compound  symmetry  theory  volume of the unit cell [Å³]  number of formula units Z
Lu2SnCl2  P-3m1  r2SCAN+D3(BJ)  133.4  1